First-principles data

[r²SCAN with HSE06 band edges] β-germanium(IV) nitride, arsenic incorporated on the germanium sublattice, host decomposition products as atomic reservoirs: defect formation energy at mid-gap = 1.85 eV